Computed values

formula; space group; theory; result
ScSbO4; C2/c, No. 15; r²SCAN; "electron mass (at 5° from c) 0.39 m_e; electron mass (along b) 0.46 m_e; electron mass (at 5° from the normal to the bc plane) 0.72 m_e"
CdHfO3; Pnma; r²SCAN; "electron mass (along c) 0.32 m_e; electron mass (along b) 0.34 m_e; electron mass (along a) 0.39 m_e"
Ac3Na4SbS8; R-3m, No. 166; r2SCAN+rVV10; "electron mass (in the ab plane) 0.40 m_e; electron mass (along c) 0.66 m_e"
SnUK2Te4; P2/m, No. 10; r2SCAN+rVV10; "electron mass (along b) 2.8 m_e; electron mass (at 4° from [10−1]) 33 m_e"
ZrDy2S5; Pnma, No. 62; r²SCAN; "electron mass (along b) 0.49 m_e; electron mass (along c) 1.0 m_e; electron mass (along a) 1.5 m_e"
CaPbLa2O6; R3; r²SCAN; "electron mass (in the ab plane) 1.0 m_e; electron mass (along c) 0.73 m_e"
C8H11N3O4; P2_1, No. 4; r2SCAN+rVV10; "electron mass (along b) 1.9 m_e; electron mass (at 11° from the normal to the bc plane) 36 m_e"
K2TlGaO4; I-4; r²SCAN; "electron mass (in the ab plane) 0.48 m_e; electron mass (along c) 0.42 m_e"